DFT results

Calculations on Fe₂(O₂)F₅ in Imma with r²SCAN+U yield a calculated volumetric deformation potential of the energy gap of 10.4 eV, a calculated logarithmic volume derivative of the minimum direct bandgap of 10.4 eV and a slope of ln(magnetic moment) vs. ln(volume) of 0.08.